Calculated properties

compound & space group & system & method & specific surface energy [J/m²] \\
\hline
Pt3Fe13 & Amm2 & (2 1 1) face & r²SCAN & 2.31 \\